Calculated properties

* Ga$_{4}$Li$_{4}$Si$_{3}$Ge (space group P-43m, no. 215): PET-OMat-S (machine-learned potential) volume of the conventional unit cell 206.0 Å³, number of atoms in the cell 12